Computed values

## LaMgSn2 [I-42m, tetragonal]
r2SCAN results
r.m.s. amplitude of thermal vibration of La along the c-axis at T = 298 K: 0.083 angstrom
rms vibrational amplitude of lanthanum in a direction perpendicular to c at 298 K: 0.092 angstrom
r.m.s. amplitude of thermal vibration of Mg along the c-axis at T = 298 K: 0.153 angstrom
rms vibrational amplitude of magnesium in a direction perpendicular to c at 298 K: 0.134 angstrom
r.m.s. amplitude of thermal vibration of Sn along the c-axis at T = 298 K: 0.103 angstrom
rms vibrational amplitude of tin in a direction perpendicular to c at 298 K: 0.104 angstrom

## Ba2Ir3O8 [C2/m, monoclinic]
r2SCAN results
r.m.s. amplitude of vibration of oxygen parallel to the a axis at 298 K: 0.103 angstrom
square root of the b-axis mean-square displacement of O at 298 K: 0.086 angstrom
r.m.s. amplitude of thermal vibration of O along the c-axis at T = 298 K: 0.088 angstrom

## AgCuSc2O4 [P-6m2, hexagonal]
r2SCAN results
r.m.s. amplitude of thermal vibration of Ag along the c-axis at T = 298 K: 0.070 angstrom
rms vibrational amplitude of silver in a direction perpendicular to c at 298 K: 0.126 angstrom
r.m.s. amplitude of thermal vibration of Cu along the c-axis at T = 298 K: 0.067 angstrom
rms vibrational amplitude of copper in a direction perpendicular to c at 298 K: 0.139 angstrom
r.m.s. amplitude of thermal vibration of Sc along the c-axis at T = 298 K: 0.091 angstrom
rms vibrational amplitude of scandium in a direction perpendicular to c at 298 K: 0.065 angstrom

## (H3O)Nd(SO4)2 [P21/c]
r2SCAN+rVV10 results
r.m.s. amplitude of vibration of neodymium parallel to the a axis at 298 K: 0.092 angstrom
square root of the b-axis mean-square displacement of Nd at 298 K: 0.072 angstrom
r.m.s. amplitude of thermal vibration of Nd along the c-axis at T = 298 K: 0.080 angstrom
r.m.s. amplitude of vibration of hydrogen parallel to the a axis at 298 K: 0.183 angstrom
square root of the b-axis mean-square displacement of H at 298 K: 0.230 angstrom
r.m.s. amplitude of thermal vibration of H along the c-axis at T = 298 K: 0.209 angstrom